Computed values

Q: What does HSE06 give for Sr2MoO5 [P1]?
A: The unit cell volume (Z = 4) is 531.5 Å³.

Task: estimate the HSE06 result for AuAg6In2 [C2/m].
Answer: unit cell volume 333.7 Å³, number of formula units Z 2 and volume per atom 18.54 Å³

Q: What does PET-OMat-S (machine-learned potential) give for BaMg₄La [F4̄3m]?
A: The unit cell volume is 740.4 Å³ and the number of atoms in the cell is 24.

Task: estimate the r2SCAN result for CuGa3O6 [P2/c].
Answer: unit cell volume 766.4 Å³, number of formula units Z 8 and volume per atom 9.580 Å³

Q: What does MACE-MPA-0 (machine-learned potential) give for A15 V₃Au [Pm3̄n]?
A: The unit cell volume (8 atoms) is 116.9 Å³.

Task: estimate the PET-OMAD-S (machine-learned potential) result for PtNi₃Si₄ [Cmc2₁].
Answer: unit cell volume 405.0 Å³, number of atoms in the cell 32 and volume per atom 12.66 Å³

Task: estimate the PBE result for Ta2O5 [Pmmn].
Answer: unit cell volume 198.4 Å³ and number of formula units Z 2

Task: estimate the r2SCAN result for Pt₂GeO₆ [Pnnm].
Answer: unit cell volume 185.4 Å³, number of formula units Z 2 and volume per atom 10.30 Å³

Task: estimate the HSE03 result for LaAuGa6 [P4/mmm].
Answer: unit cell volume (Z = 1) 159.6 Å³

Task: estimate the PBE result for Ag₁₁CuSn₄ [Fmm2].
Answer: unit cell volume 1220 Å³ and number of atoms in the cell 64

Task: estimate the PBE+U result for Cu₂NiI₆O₁₈ [P1̄].
Answer: unit cell volume 514.9 Å³ and number of atoms in the cell 27

Q: What does PBE+D4 give for HgZn₂SSe₂ [I4̄m2]?
A: The unit cell volume (12 atoms) is 285.6 Å³.

Task: estimate the PBEsol+D3(BJ) result for CuTlTe₂ [P4̄m2].
Answer: unit cell volume (Z = 1) 117.4 Å³

Q: What does PBE give for NaInSi₂O₆ pyroxene?
A: The unit cell volume (40 atoms) is 485.2 Å³.

Task: estimate the PBE result for Ti₃Nb₃Al₂C₄ [P3m1].
Answer: unit cell volume 158.0 Å³ and number of formula units Z 1

Task: estimate the SevenNet-0 (machine-learned potential) result for MgSc3O [Pm-3m].
Answer: unit cell volume (5 atoms) 87.02 Å³ and volume per atom 17.40 Å³

Q: What does r2SCAN give for AgSbO₃ [C2/m]?
A: The unit cell volume is 285.8 Å³ and the number of formula units Z is 4.

Task: estimate the r2SCAN result for TiInSnB [P3̄m1].
Answer: unit cell volume (8 atoms) 141.2 Å³

Task: estimate the PET-MAD-S 1.6 (machine-learned potential) result for SbBP2 [P3m1].
Answer: unit cell volume 73.46 Å³ and number of atoms in the cell 4

Task: estimate the PBEsol result for SrZn₅ [P6/mmm].
Answer: unit cell volume 106.5 Å³ and number of atoms in the cell 6

Task: estimate the r2SCAN+rVV10 result for MnNb3Se6 [P6322].
Answer: unit cell volume 412.4 Å³, number of formula units Z 2 and volume per atom 20.62 Å³

Q: What does r2SCAN give for VCr3Pt12 [Im-3m]?
A: The unit cell volume is 472.9 Å³ and the number of atoms in the cell is 32.

Q: What does SevenNet-l3i5 (machine-learned potential) give for Ni₂Cu₃Al₃ [P6̄2m]?
A: The unit cell volume (8 atoms) is 100.6 Å³.

Task: estimate the r2SCAN result for defect stannite ZnGa2Se4 [I-42m].
Answer: unit cell volume (14 atoms) 336.4 Å³

Q: What does r2SCAN give for Ir₄ZnB₃ [Pmmm]?
A: The unit cell volume is 183.8 Å³ and the number of formula units Z is 2.

Q: What does r2SCAN give for Sr₂Ta₂O₇ [C2/m]?
A: The unit cell volume (Z = 2) is 392.1 Å³.

Task: estimate the PET-OMat-S (machine-learned potential) result for Ti₄Rh₈NiPd₃ [I4/mmm].
Answer: unit cell volume 455.6 Å³, number of atoms in the cell 32 and volume per atom 14.24 Å³

Q: What does vdW-DF3-opt1 give for Na [Im-3m]?
A: The unit cell volume is 70.94 Å³ and the number of atoms in the cell is 2.

Task: estimate the PBEsol result for SnGe [P6₃mc].
Answer: unit cell volume 114.1 Å³ and number of atoms in the cell 4

Q: What does PBE give for face-centered cubic Cu?
A: The unit cell volume is 48.36 Å³, the number of atoms in the cell is 4 and the volume per atom is 12.09 Å³.

Q: What does r2SCAN give for CsRb2RhO4 [I-4m2]?
A: The unit cell volume is 331.5 Å³, the number of formula units Z is 2 and the volume per atom is 20.72 Å³.

Q: What does r2SCAN+U give for Mg₂MnSbO₆ [P1]?
A: The unit cell volume (Z = 1) is 106.1 Å³.